Calculated properties

Ca2Cu4SeO3 (space group Cm)
functional: SevenNet-l3i5+D3(BJ) (machine-learned potential)
unit cell volume: 276.4 Å³
number of atoms in the cell: 20

Nb₃W₃Co₆Cu intermetallic (space group No. 8)
functional: DFT (PBEsol)
unit cell volume (Z = 2): 335.4 Å³

Pt₂AuZn intermetallic (space group No. 123)
functional: DFT (r2SCAN)
conventional cell volume: 61.08 Å³
number of formula units Z: 1
volume per atom: 15.27 Å³

Al2Ga2PAs2Sb (space group P1)
functional: SevenNet-0+D3(BJ) (machine-learned potential)
unit cell volume: 186.7 Å³
number of formula units Z: 1
volume per atom: 23.34 Å³